First-principles data

compound; symmetry; theory; states at the Fermi level [per eV per atom]
RhPd5In2; Pbam; r2SCAN; 0.91
Ba2Mg5In3; P-4m2; r2SCAN; 0.52
Pd6In2H; Fm-3m; r2SCAN; 0.41
Na8AuHg2; C2/m; r2SCAN; 0.36